Calculated properties

Q: What does r2SCANh give for yttrium magnesium aluminum carbide (YMg3Al5C6) (Cm, monoclinic)?
A: The net moment per formula unit is 0.00 μB.

Task: estimate the HSE06 result for SnReS4 (C2/m) (remark: another spin order may be lower).
Answer: total magnetic moment 2.94 μB/formula unit

Task: estimate the r2SCAN result for tantalum silicide (Ta2Si) (P6_3/mmc, hexagonal).
Answer: total spin moment 0.00 μB per formula unit

Task: estimate the r2SCAN+U result for CsNiO2 (I-42d).
Answer: net moment 0.00 μB per formula unit